| Crystal | Space group | Case | Theory | Remark | Result | experiment |
|---|---|---|---|---|---|---|
| Ba2InSbSe5 | Cmc2_1, #36 | F_{Se}, 4a site at (0, 0.28, 0.03) | r2SCAN+rVV10 with HSE06 band edges | By its imaginary polar vibration the perfect crystal would distort at 0 K, and these numbers are for the undistorted form | (+1/0) level relative to the valence band maximum 1.24 eV; (+1/0) level's depth below the conduction band minimum 0.24 eV; (0/−1) level relative to the valence band maximum 1.26 eV; (0/−1) level's depth below the conduction band minimum 0.21 eV | - |
| Ti2O3 (titanium(III) oxide) | Immm, #71 | - | HSE | - | computed electronic band gap 0.40 eV | Ti2O3 (R-3c): band gap = 0.1 eV |
| Ti4NbCo | P4/mmm, #123 | - | mBEEF | doubtful: it includes the strain energy of another functional's geometry | formation energy from the elements -0.11 eV/atom | - |
| NbMn2 Laves phase | - | - | GGA-PBEsol | - | V/N 12.7 Å3/atom | - |
| Ba3MgO4 | Pmmm | - | HSE06+BSE | - | real part of the complex refractive index at 589 nm with excitonic effects 2.138 | - |
| P4O6Se | P2_1/c, #14 | (20-1) surface | r2SCAN+rVV10 | - | surface formation energy 0.16 J/m² | - |
| Y2Ag2In3 | C2/m | - | r²SCAN | - | real permittivity ε′ at 633 nm -4.3; optical dielectric constant (imaginary part, 633 nm) 19 | - |
| Ta2C (tantalum hemicarbide) | P-31m, #162 | (10-10) surface, t_film = 7.8 Å | PET-OMat-S (machine-learned potential) | - | surface formation energy 3.13 J/m² | - |
| scheelite strontium tungstate | I4_1/a, #88 | W_{i} | r2SCAN with HSE06 band edges | further charges may be stable | unpaired electron count at charge +4 0.00; unpaired electron count at charge +3 1; unpaired electron count at charge +2 0.00; unpaired electron count at charge +1 1; unpaired electron count at charge 0 0.00 | - |
| LiSr2(CN2)Br3 | Fd-3m, #227 | V_{Br}, under the most favorable growth conditions for the defect | r2SCAN with HSE06 band edges | - | defect formation energy at mid-gap -0.59 eV | - |
| F-43m SiGe(110) on P-3m1 BaMg2P2(0001), fit 2 | - | - | r2SCAN+rVV10 | - | interfacial work of separation 0.974 J/m²; minimum distance across the interface d_min 2.32 Å; interface dipole potential step ΔV 1.41 eV | - |
| DyNiSb | F-43m, #216 | T/K = 600 | r²SCAN | - | median phonon mean free path for heat conduction 14 nm; median group velocity v_g of the heat carriers 2.4 km s⁻¹; median phonon scattering time for heat-carrying modes 6.4 ps | - |
| Sr2PtAl | R3m, #160 | - | r2SCAN+rVV10 | - | ρλ along the worst axis 25.1 ×10⁻¹⁶ Ω m² | - |
| Zn16Be16Te31Se | Imm2, #44 | (100) surface | r²SCAN | - | surface formation energy 0.46 J/m² | - |
| Nb2WCr | P4/mmm, #123 | - | r²SCAN | - | bare Drude plasma energy 6.23 eV; lowest of the three principal unscreened plasma energies 4.95 eV; ħω of the lowest plasmon 22.41 eV; percentage of solar radiation absorbed by an opaque slab 35 %; visible transmittance T_vis at a film thickness of 10 nm 16 %; hyperbolic bandwidth 0.00 eV | - |
| PdCd2In | P6_3cm, #185 | spin-restricted | r²SCAN | - | V/N 20.2 Å3/atom | - |